Calculated properties

r2SCAN+U predicts that Ni$_{3}$MnCr$_{2}$(PO$_{4}$)$_{6}$ [R3] has a P 3p PDOS per atom integrated over occupied states of 1.0, a mean energy of the filled phosphorus 3p states measured from the valence band edge of -5.63 eV, an O 2p PDOS per atom integrated over occupied states of 5.0 and a mean energy of the filled oxygen 2p states measured from the valence band edge of -3.51 eV.